Simulation summary

crystal  symmetry  theory  volume of the conventional unit cell [Å³]  number of atoms in the cell  volume per atom [Å³]
scandium iron oxide (Sc₃FeO)  Pm3̄m  LDA  75.01  5  15.00